Simulation summary

formula & symmetry & functional & energy above the ground-state hull [meV per atom] & E$_{coh}$ [eV atom⁻¹] & DOS at E$_F$ [per eV per atom] & unrenormalised electronic heat capacity coefficient [mJ/(mol K²)] & density [g/cm³] \\
\hline
ScAgEuS$_3$ & C2/m, monoclinic & r²SCAN & 51 & 4.74 & 0.25 & 3.60 & 5.25 \\
FeTi$_3$C & Cmcm, orthorhombic & r²SCAN & 142 & 5.67 & 0.62 & 7.30 & 5.22 \\